* rhombohedral K3Na8Fe(NO3)2(SO4)6·6H2O (space group R-3): r2SCAN+U+rVV10 magnetic moment 0.07 μB/atom
* orthorhombic Ag2Se (space group Cmcm): DFT-HSE06 calculated least direct gap 1.41 eV, calculated band gap with spin-orbit coupling 1.38 eV [experimental value: Ag2Se (P212121): band gap 0.07 eV (approximate); Ag2Se (β, orthorhombic, P212121): band gap 0.15 eV (bulk)]
* monoclinic Zn2Al2S5 (space group P2_1): DFT-r2SCAN powder d 4.24 pm/V, largest d with pump and harmonic polarised alike 7.71 pm/V, Miller ratio 0.075 pm/V
* monoclinic LiCe2TiO6 (space group P2_1/c): r2SCAN+U formation energy -3.44 eV/atom
* triclinic C4H3Br3N2 (space group P-1): r2SCAN+rVV10 shifted to the HSE06 gap refractive index at long wavelengths 1.80, electronic permittivity 3.22, refractive index at 589 nm 1.83, birefringence at long wavelengths 0.205, birefringence at 589 nm 0.220, Abbe number 33
* CaPaAsO2 (space group I4mm): r2SCAN shifted to the HSE06 gap refractive index at long wavelengths 3.57, electronic permittivity 12.7, refractive index at 589 nm 3.79, birefringence at long wavelengths 1.030, birefringence at 589 nm 0.063, onset of direct absorption at 1 per μm 0.87 eV
* tetragonal LiNd2Si2 (space group P4/mbm): DFT-r2SCAN nearest neighbours (Si–Si) 2.40 Å, nearest neighbours (Li–Si) 3.02 Å, nearest neighbours (Nd–Si) 3.05 Å
* cubic MoMnIrGe (space group F-43m), ε_[001] = -2%, uniaxial: DFT-r2SCAN (remark: doubtful) magnetic moment 0.52 μB/atom
* monoclinic Ca8ZnSn2 (space group C2/m): DFT-r2SCAN volume 32.6 Å³/atom
* ThPd2Ge2 (space group I4/mmm): DFT-r2SCAN elastic constant (C11) 192 GPa, elastic constant (C12) 96.4 GPa, elastic constant (C13) 119 GPa, elastic constant (C33) 201 GPa, elastic constant (C44) 60.4 GPa, elastic constant (C66) 44.5 GPa
* Y2Mn4Al3C3 (space group C2/c): DFT-r2SCAN plasma frequency 1.89 eV, rms Fermi velocity 2.02 ×10⁵ m/s, resistivity times mean free path 30.7 ×10⁻¹⁶ Ω m², lowest plasma frequency 1.77 eV, highest plasma frequency 2.08 eV, resistivity times mean free path along best axis 27.7 ×10⁻¹⁶ Ω m²
* monoclinic Ba5Nb2O9(O2) (space group C2/c), hole-type charge carriers: HSE06+SOC Seebeck coefficient at 900 K (doping 1e+18 per cm³) 726 μV/K, Seebeck coefficient at 900 K (doping 1e+19 per cm³) 528 μV/K, Seebeck coefficient at 900 K (doping 1e+20 per cm³) 328 μV/K, Seebeck coefficient at 900 K (doping 1e+21 per cm³) 122 μV/K